HSE06 + spin-orbit coupling run on AlSb₀.₀₆₂₅As₀.₉₃₇₅/Ga₀.₉₃₇₅In₀.₀₆₂₅As, (001) orientation, at the in-plane lattice constant of GaAs finished: ΔEc (second layer relative to the first layer) = -0.150 eV, ΔEv (first layer relative to the second layer) = -0.436 eV, theoretical band gap of the first layer = 1.778 eV, theoretical band gap of the second layer = 1.191 eV